First-principles data

PBEsol+D3 predicts that rhombohedral ZnSnS3 (R-3, no. 148) (remark: doubtful: it includes the strain energy of another functional's geometry) has an enthalpy of formation of -0.67 eV per atom.
AM05 gives the neutral H interstitial (H_i) in monoclinic InSeS (P21/c, no. 14) (24-atom simulation cell, with respect to the elemental phases) (remark: doubtful: it includes the strain energy of another functional's geometry) an E_f of 0.41 eV.
r²SCAN predicts that monoclinic Cu2CdSiTeSe3 (Cm, no. 8) has an occupied Te 5s band centre relative to the VBM of -11.68 eV, a n(Te 5p) per atom summed over filled states of 4.6, an occupied Te 5p band centre relative to the VBM of -3.13 eV, a n(Se 4p) per atom summed over filled states of 4.8 and an occupied Se 4p band centre relative to the VBM of -3.77 eV.
r²SCAN predicts that orthorhombic Li3BaHoO4 (Pnma, no. 62) has a mass density of 5.85 g/cc and an energy relative to the most stable decomposition products of 22 meV/atom.